Calculated properties

Ni$_2$Sc$_2$Ge (Immm, #71) by DFT-PBEsol => unit cell volume (Z = 2) 153.5 Å³
InPt$_4$Gd (C222$_1$, #20) by DFT-r2SCAN => cell volume 439.4 Å³, number of formula units Z 4, volume per atom 18.31 Å³
ZnCuPt$_2$ (Pmm2, #25) by DFT-r2SCAN => unit cell volume (Z = 1) 55.94 Å³
AlGaAg$_2$Sr (Imm2, #44) by DFT-r2SCAN => volume of the unit cell (10 atoms) 221.2 Å³
FeBiO$_3$ (Cm, #8) by DFT-r2SCAN => unit-cell volume (Z = 4) 270.2 Å³
Sc$_5$CuSe$_4$ (I4/m, #87) by DFT-r2SCAN => cell volume (20 atoms) 403.0 Å³
LaSI (Pbca, #61) by DFT-r2SCAN => unit-cell volume 779.5 Å³, number of formula units Z 8, volume per atom 32.48 Å³
Ni$_2$Co$_{20}$FeMn (Amm2, #38) by DFT-PBEsol (remark: doubtful) => cell volume V (Z = 2) 498.1 Å³, volume per atom 10.38 Å³